Simulation summary

Mn3GaN (manganese gallium nitride) (Pm-3m, No. 221) by PET-OMat-S (machine-learned potential) → unit cell volume (5 atoms) 53.92 Å³
InCuSb (indium copper antimonide) (F-43m, No. 216) by LDA → unit cell volume 251.5 Å³, number of atoms in the cell 12
HfZrTaO6 (hafnium zirconium tantalum oxide) (Cmmm, No. 65) by SevenNet-0 (machine-learned potential) → unit cell volume 392.0 Å³, number of formula units Z 4
Mg2PbSe3 (magnesium lead selenide) (C2/m, No. 12) by GGA-PBEsol → unit cell volume 275.3 Å³, number of atoms in the cell 12